Calculated properties

When Cu1 K2 O7 P2 (P-421m, no. 113) is calculated with r2SCAN+U, the mean Bader charge (K) is 0.89 e, the mean Bader charge (Cu) is 1.30 e, the mean Bader charge (P) is 3.86 e and the mean Bader charge (O) is -1.54 e.

We ran DFT-r2SCAN on Ag2 F8 Ru1 (C2/m, no. 12) and found that its mean Bader charge (Ag) is 1.11 e, its mean Bader charge (Ru) is 2.51 e and its mean Bader charge (F) is -0.59 e.

When Ni3PdO6 (R3) is calculated with r2SCAN+U, the mean Bader charge (Ni) is 1.43 e, the mean Bader charge (Pd) is 1.50 e and the mean Bader charge (O) is -0.97 e.

We ran DFT-r2SCAN on NbCuSn (Pnma) and found that its mean Bader charge (Nb) is 0.90 e, its mean Bader charge (Cu) is -0.63 e and its mean Bader charge (Sn) is -0.27 e.